Calculated properties

Cu2MgSiS4 [Pmn21], Zn on Cu's site; r2SCAN with HSE06 band edges; number of unpaired electrons (q = +1): 0.00; number of unpaired electrons (q = 0): 1; number of unpaired electrons (q = -1): 0.00
rhombohedral Ir3MgB [R-3m, no. 166]; r2SCAN; bare conduction-electron plasma energy Ep: 3.86 eV; smallest principal value of unscreened ħω_p: 3.51 eV; lowest plasmon energy: 23.81 eV; LSPR quality factor −ε′/ε″ (λ = 633 nm): 0.28; solar absorptivity of the opaque material: 40 %; T_vis of a 10 nm film: 26 %